Computed values

Crystal & Space group & Theory & Result & experimental value \\
\hline
C$_8$H$_6$CrO$_4$ & P$\bar{1}$ & r²SCAN+rVV10 shifted to the HSE06 gap & real part of the refractive index at 589 nm with the electric field 33° off the b axis 1.94; principal refractive index at 589 nm (29° from a) 1.95; refractive index at 589 nm at 48° to the c axis 2.02 & - \\
UAuNaTe$_3$ & Cmcm & r²SCAN+rVV10 shifted to the HSE06 gap & refractive index at 589 nm for light polarized along a 3.70; b-axis refractive index at 589 nm 3.50; n (E ∥ c, λ = 589 nm) 3.07 & - \\
PuPbCs$_2$Se$_4$ & P2/m & r²SCAN+rVV10 shifted to the HSE06 gap & principal refractive index at 589 nm (30° from a) 2.56; refractive index at 589 nm at 47° to the c axis 2.58; b-axis refractive index at 589 nm 2.65 & - \\
Sc$_2$ErLi$_3$Se$_6$ & C2/m & r²SCAN shifted to the HSE06 gap & refractive index n for 589 nm light polarised normal to (001) 2.62; b-axis refractive index at 589 nm 2.86; refractive index at 589 nm for light polarized along a 2.86 & - \\
Sr$_2$VO$_7$P & Cm & r²SCAN shifted to the HSE06 gap & principal refractive index at 589 nm (24° from a) 1.74; refractive index at 589 nm at 35° to the c axis 1.78; b-axis refractive index at 589 nm 1.79 & - \\
C$_{13}$H$_{12}$N$_2$O$_5$ & P$\bar{1}$ & r²SCAN+rVV10 shifted to the HSE06 gap & refractive index at 589 nm at 49° to the c axis 1.67; principal refractive index at 589 nm (29° from a) 1.99; real part of the refractive index at 589 nm with the electric field 27° off the b axis 2.35 & - \\
C10H8CuN10 & P21/c & r²SCAN+rVV10 shifted to the HSE06 gap & b-axis refractive index at 589 nm 1.54; refractive index at 589 nm at 47° to the c axis 1.69; principal refractive index at 589 nm (26° from a) 1.99 & - \\
Li$_5$VP$_2$O$_8$F$_2$ & P2$_1$/c & r²SCAN+U shifted to the HSE06 gap & principal refractive index at 589 nm (35° from a) 1.62; b-axis refractive index at 589 nm 1.63; refractive index at 589 nm at 35° to the c axis 1.64 & - \\
NpKH$_2$Cl$_8$ & P$\bar{1}$ & r²SCAN+rVV10 shifted to the HSE06 gap & real part of the refractive index at 589 nm with the electric field 41° off the b axis 1.78; principal refractive index at 589 nm (35° from a) 1.85; refractive index at 589 nm at 17° to the c axis 1.88 & - \\
Na2Si2O5 & P21/c & r²SCAN shifted to the HSE06 gap & b-axis refractive index at 589 nm 1.51; refractive index at 589 nm for light polarized almost perpendicular to the bc plane 1.51; refractive index at 589 nm at 6° to the c axis 1.53 & refractive index 1.507 (natrosilite (β), at 589 nm, least principal value) \\
ReBr$_2$Cl$_2$ & C2/m & r²SCAN+rVV10 shifted to the HSE06 gap & refractive index at 589 nm for light polarized almost perpendicular to the bc plane 2.52; refractive index at 589 nm at 4° to the c axis 2.71; b-axis refractive index at 589 nm 3.01 & - \\
LaRbSiSe$_4$ & P2$_1$ & r²SCAN+rVV10 shifted to the HSE06 gap & index of refraction at 589 nm almost perpendicular to the ab-plane 2.36; b-axis refractive index at 589 nm 2.45; principal refractive index at 589 nm (9° from a) 2.48 & - \\
TiSbP$_3$O$_{12}$ & R3c & r²SCAN shifted to the HSE06 gap & refractive index for 589 nm light polarised normal to the c axis 1.75; n (E ∥ c, λ = 589 nm) 1.73 & - \\
NbRb$_2$F$_6$ & P$\bar{3}$m1 & r²SCAN shifted to the HSE06 gap & refractive index for 589 nm light polarised normal to the c axis 1.54; n (E ∥ c, λ = 589 nm) 1.52 & - \\
ScCsO$_2$ & I$\bar{4}$2d & r²SCAN shifted to the HSE06 gap & refractive index for 589 nm light polarised normal to the c axis 1.84; n (E ∥ c, λ = 589 nm) 1.81 & - \\
NaSn$_4$P$_3$O$_{12}$ & R3c & r²SCAN shifted to the HSE06 gap & refractive index for 589 nm light polarised normal to the c axis 1.88; n (E ∥ c, λ = 589 nm) 1.89 & - \\
SnMgNa$_2$Se$_4$ & C2 & r²SCAN+rVV10 shifted to the HSE06 gap & b-axis refractive index at 589 nm 2.47; principal refractive index at 589 nm (3° from a) 2.49; index of refraction at 589 nm almost perpendicular to the ab-plane 2.68 & - \\
LiGa(BO$_3$)(OH)·H$_2$O & Cc & r²SCAN+rVV10 shifted to the HSE06 gap & index of refraction at 589 nm almost perpendicular to the ab-plane 1.47; principal refractive index at 589 nm (6° from a) 1.53; b-axis refractive index at 589 nm 1.54 & - \\
BeCa$_2$P$_2$ & Cmc2$_1$ & r²SCAN shifted to the HSE06 gap & refractive index at 589 nm for light polarized along a 3.47; b-axis refractive index at 589 nm 3.24; n (E ∥ c, λ = 589 nm) 3.42 & - \\
Sr$_2$LiNaBr$_6$ & R3 & r²SCAN+rVV10 shifted to the HSE06 gap & refractive index for 589 nm light polarised normal to the c axis 1.77; n (E ∥ c, λ = 589 nm) 1.76 & - \\
TlIn2WF8 & C2/m & r²SCAN+U shifted to the HSE06 gap & refractive index at 589 nm at 7° to the c axis 0.68; b-axis refractive index at 589 nm 1.81; refractive index at 589 nm for light polarized almost perpendicular to the bc plane 1.91 & - \\
AuTlSe & Pmma & r²SCAN+rVV10 shifted to the HSE06 gap & refractive index at 589 nm for light polarized along a 3.91; b-axis refractive index at 589 nm 4.43; n (E ∥ c, λ = 589 nm) 4.43 & - \\
Sb$_3$SeBr$_7$ & P3m1 & r²SCAN+rVV10 shifted to the HSE06 gap & refractive index for 589 nm light polarised normal to the c axis 2.93; n (E ∥ c, λ = 589 nm) 2.78 & - \\
TiBeLaN$_3$ & P2$_1$/m & r²SCAN shifted to the HSE06 gap & principal refractive index at 589 nm (26° from a) 3.11; refractive index at 589 nm at 43° to the c axis 3.38; b-axis refractive index at 589 nm 3.56 & - \\
C$_{17}$H$_{13}$N$_3$O$_2$S & P$\bar{1}$ & r²SCAN+rVV10 shifted to the HSE06 gap & principal refractive index at 589 nm (24° from a) 1.66; n(589 nm, E nearly ⊥ ac) 1.95; refractive index at 589 nm at 21° to the c axis 2.10 & - \\
MgPbGe$_2$Cl$_8$ & P$\bar{1}$ & r²SCAN+rVV10 shifted to the HSE06 gap & principal refractive index at 589 nm (39° from a) 2.00; real part of the refractive index at 589 nm with the electric field 34° off the b axis 2.05; refractive index at 589 nm at 20° to the c axis 2.08 & - \\
ScBi$_2$K$_3$S$_6$ & C2/m & r²SCAN+rVV10 shifted to the HSE06 gap & refractive index n for 589 nm light polarised normal to (001) 2.57; refractive index at 589 nm for light polarized along a 3.00; b-axis refractive index at 589 nm 3.01 & - \\
CdRbCl$_2$F & P4/mmm & r²SCAN+rVV10 shifted to the HSE06 gap & refractive index for 589 nm light polarised normal to the c axis 1.74; n (E ∥ c, λ = 589 nm) 1.65 & - \\
NpTl$_2$RbCl$_6$ & R3 & r²SCAN+rVV10 shifted to the HSE06 gap & refractive index for 589 nm light polarised normal to the c axis 1.78; n (E ∥ c, λ = 589 nm) 1.77 & - \\
Cr2(SO4)3 & P21/c & r²SCAN+U shifted to the HSE06 gap & index of refraction at 589 nm almost perpendicular to the ab-plane 1.77; principal refractive index at 589 nm (10° from a) 1.78; b-axis refractive index at 589 nm 1.78 & - \\
Ta$_2$AuF$_{12}$ & P$\bar{1}$ & r²SCAN+rVV10 shifted to the HSE06 gap & refractive index at 589 nm at 33° to the c axis 1.57; real part of the refractive index at 589 nm with the electric field 16° off the b axis 1.62; principal refractive index at 589 nm (41° from a) 1.64 & - \\
Ac$_2$H$_2$TeSe & P$\bar{3}$m1 & r²SCAN shifted to the HSE06 gap & refractive index for 589 nm light polarised normal to the c axis 2.74; n (E ∥ c, λ = 589 nm) 2.78 & - \\